crystal; space group; functional; result
rhombohedral magnesium calcium oxide (MgCaO₂); #166; SevenNet-l3i5 (machine-learned potential); "cell volume V (hexagonal axes) 141.9 Å³; number of formula units Z 3"
Na2Ba2SrAl4F20; P21/c; r²SCAN; "cell volume V (58 atoms) 745.9 Å³; volume per atom 12.86 Å³"
hexagonal Ti-Ru compound TiRu₂; #187; GGA-PBEsol; "cell volume V 84.41 Å³; number of formula units Z 2"
MoPt; Pmma; PET-OMat-S (machine-learned potential); "cell volume V 61.42 Å³; number of atoms in the cell 4"